| Formula | Symmetry | Theory | Result |
|---|---|---|---|
| Cr3BO6 | Pnma | r²SCAN+U | O rms displacement from equilibrium along a, ⟨u_a²⟩^(1/2), at 298 K 0.061 Å; rms displacement of O along the b axis at 298 K 0.063 Å; rms displacement of O along c at 298 K 0.062 Å |
| LaSbO4 | C2/c | DFT-r2SCAN | O rms displacement from equilibrium along a, ⟨u_a²⟩^(1/2), at 298 K 0.079 Å; rms displacement of O along the b axis at 298 K 0.081 Å; rms displacement of O along c at 298 K 0.080 Å |
| EuSn intermetallic | Cmcm | DFT-r2SCAN | Eu rms displacement from equilibrium along a, ⟨u_a²⟩^(1/2), at 298 K 0.105 Å; rms displacement of Eu along the b axis at 298 K 0.107 Å; rms displacement of Eu along c at 298 K 0.112 Å; Sn rms displacement from equilibrium along a, ⟨u_a²⟩^(1/2), at 298 K 0.110 Å; rms displacement of Sn along the b axis at 298 K 0.106 Å; rms displacement of Sn along c at 298 K 0.098 Å |
| triclinic WCuO4 | P-1 | DFT-r2SCAN | Cu rms displacement from equilibrium along a, ⟨u_a²⟩^(1/2), at 298 K 0.086 Å; rms displacement of Cu along the b axis at 298 K 0.080 Å; rms displacement of Cu along c at 298 K 0.098 Å; W rms displacement from equilibrium along a, ⟨u_a²⟩^(1/2), at 298 K 0.066 Å; rms displacement of W along the b axis at 298 K 0.064 Å; rms displacement of W along c at 298 K 0.069 Å |
| MnIn2AlS6 (manganese indium aluminum sulfide) | C2/c | DFT-r2SCAN | Al rms displacement from equilibrium along a, ⟨u_a²⟩^(1/2), at 298 K 0.101 Å; rms displacement of Al along the b axis at 298 K 0.093 Å; rms displacement of Al along c at 298 K 0.099 Å; S rms displacement from equilibrium along a, ⟨u_a²⟩^(1/2), at 298 K 0.127 Å; rms displacement of S along the b axis at 298 K 0.108 Å; rms displacement of S along c at 298 K 0.098 Å |
| ZnCdTeSe | Cc | r²SCAN+rVV10 | Cd rms displacement from equilibrium along a, ⟨u_a²⟩^(1/2), at 298 K 0.136 Å; rms displacement of Cd along the b axis at 298 K 0.139 Å; rms displacement of Cd along c at 298 K 0.141 Å; Zn rms displacement from equilibrium along a, ⟨u_a²⟩^(1/2), at 298 K 0.129 Å; rms displacement of Zn along the b axis at 298 K 0.131 Å; rms displacement of Zn along c at 298 K 0.126 Å |
| 3R-MoSeS | R3m | r²SCAN+rVV10 | rms displacement of Mo along c at 298 K 0.079 Å; rms displacement of Mo perpendicular to c at 298 K 0.061 Å; rms displacement of Se along c at 298 K 0.082 Å; rms displacement of Se perpendicular to c at 298 K 0.072 Å; rms displacement of S along c at 298 K 0.082 Å; rms displacement of S perpendicular to c at 298 K 0.075 Å |
| Nd2Cu2O5 (neodymium copper oxide) | Pbam | DFT-r2SCAN | O rms displacement from equilibrium along a, ⟨u_a²⟩^(1/2), at 298 K 0.093 Å; rms displacement of O along the b axis at 298 K 0.097 Å; rms displacement of O along c at 298 K 0.084 Å |
| NaErSe2 (sodium erbium selenide) | R-3m | DFT-r2SCAN | rms displacement of Na along c at 298 K 0.130 Å; rms displacement of Na perpendicular to c at 298 K 0.142 Å; rms displacement of Er along c at 298 K 0.103 Å; rms displacement of Er perpendicular to c at 298 K 0.085 Å; rms displacement of Se along c at 298 K 0.095 Å; rms displacement of Se perpendicular to c at 298 K 0.090 Å |
| CuLaOS | P4/nmm | DFT-r2SCAN | rms displacement of S along c at 298 K 0.097 Å; rms displacement of S perpendicular to c at 298 K 0.096 Å |
| CoGaV3Se8 (cobalt gallium vanadium selenide) | R3m | DFT-r2SCAN | rms displacement of Co along c at 298 K 0.087 Å; rms displacement of Co perpendicular to c at 298 K 0.093 Å; rms displacement of Ga along c at 298 K 0.088 Å; rms displacement of Ga perpendicular to c at 298 K 0.083 Å; rms displacement of V along c at 298 K 0.084 Å; rms displacement of V perpendicular to c at 298 K 0.082 Å |
| SnGe2As3 | C2/m | r²SCAN+rVV10 | As rms displacement from equilibrium along a, ⟨u_a²⟩^(1/2), at 298 K 0.127 Å; rms displacement of As along the b axis at 298 K 0.103 Å; rms displacement of As along c at 298 K 0.118 Å |